Computed values

Compound & Functional & Calculated bandgap of the second layer [eV] \\
\hline
Al$_{0.75}$In$_{0.25}$N/GaN interface, (10$\bar{1}$0) orientation, at the in-plane lattice constant of GaN & HSE06+SOC & 3.22 \\